r²SCAN gives the (001) surface of Ni5Ge (C2/m) (ending in half a plane of Ge over Ni) a work function of 4.72 eV.

r²SCAN gives the (10-11) Ir2Al5 surface (P6_3/mmc) (terminated by Al over 2 Ir) a work function of 4.49 eV.

r²SCAN gives the (14-50) La3Pd4 surface (R-3) (terminated by Pd over La) a work function of 3.01 eV.

HSE predicts that the (010) CuNi3Sn2Sb surface (Cm) (9.9 Å film) has a work function of 4.60 eV.

r²SCAN gives the (001) Sc5Ag4Zn surface (P4/mmm) (terminated by Sc over Zn) a work function of 3.20 eV.

r²SCAN+SOC gives the (110) half-Heusler HfPtPb surface (11.3 Å film) a work function of 4.23 eV.

r²SCAN predicts that the (131) Ir2ZrSi surface (Cmcm) has a work function of 4.36 eV.

r²SCAN predicts that the (103) Sr3FeRhO7 surface (I4mm) (terminated by O over O) has a work function of 5.39 eV.

r²SCAN gives the (001) GdNiSb2 surface (P4/nmm) (terminated by 2 Sb over Gd) a work function of 5.19 eV.

r²SCAN predicts that the (10-10) CrNi5 surface (P-62m) (3.7 Å film) (remark: doubtful) has a work function of 4.28 eV.

r²SCAN gives the (111) antiperovskite Fe3ZnC surface a work function of 5.02 eV.

LDA gives a 2D sheet of TiSnTeS3 (remark: doubtful) a work function of 5.92 eV.